Calculated properties

Within r2SCAN, La₂NiPt₃Zn₄ (P4̄m2) is found to have a states at the Fermi level per eV per atom of its element (La 5d) of 0.71, a states at the Fermi level per eV per atom of its element (La 4f) of 0.091, a states at the Fermi level per eV per atom of its element (Ni 3d) of 0.35, a states at the Fermi level per eV per atom of its element (Pt 5d) of 0.18 and a states at the Fermi level per eV per atom of its element (Zn 3d) of 0.009.
Within r2SCAN, Mn₂P₃ (C2/m) is found to have a states at the Fermi level per eV per atom of its element (Mn 3d) of 0.42 and a states at the Fermi level per eV per atom of its element (P 3p) of 0.086.
Within r2SCAN, Sr2GaSn3 (Pmm2) is found to have a states at the Fermi level per eV per atom of its element (Sr 4d) of 0.30, a states at the Fermi level per eV per atom of its element (Ga 4s) of 0.084, a states at the Fermi level per eV per atom of its element (Ga 4p) of 0.29, a states at the Fermi level per eV per atom of its element (Sn 5s) of 0.082 and a states at the Fermi level per eV per atom of its element (Sn 5p) of 0.30.
Mg₂CoRh₉ (P4/mmm) was studied in r2SCAN, where its states at the Fermi level per eV per atom of its element (Co 3d) equals 1.22 and its states at the Fermi level per eV per atom of its element (Rh 4d) equals 0.94.
Within r2SCAN, PuPd2Si2 (I4/mmm) is found to have a states at the Fermi level per eV per atom of its element (Pu 6d) of 0.55, a states at the Fermi level per eV per atom of its element (Pu 5f) of 2.16, a states at the Fermi level per eV per atom of its element (Pd 4d) of 0.33 and a states at the Fermi level per eV per atom of its element (Si 3p) of 0.32.
Within r2SCAN, La₄N₃F (Cmmm) is found to have a states at the Fermi level per eV per atom of its element (La 5d) of 0.53, a states at the Fermi level per eV per atom of its element (La 4f) of 0.080, a states at the Fermi level per eV per atom of its element (N 2p) of 0.059 and a states at the Fermi level per eV per atom of its element (F 2p) of 0.027.
Cu₂HgGeTe₂Se₂ (C2) was studied in r2SCAN+rVV10, where its states at the Fermi level per eV per atom of its element (Cu 3d) equals 0.012, its states at the Fermi level per eV per atom of its element (Hg 5d) equals 0.001, its states at the Fermi level per eV per atom of its element (Ge 4s) equals 0.001, its states at the Fermi level per eV per atom of its element (Ge 4p) equals 0.001, its states at the Fermi level per eV per atom of its element (Te 5s) equals 0.00 and its states at the Fermi level per eV per atom of its element (Te 5p) equals 0.012.
Within r2SCAN, Heusler TbAu₂In is found to have a states at the Fermi level per eV per atom of its element (Tb 5d) of 0.65, a states at the Fermi level per eV per atom of its element (Au 5d) of 0.083, a states at the Fermi level per eV per atom of its element (In 5s) of 0.033 and a states at the Fermi level per eV per atom of its element (In 5p) of 0.45.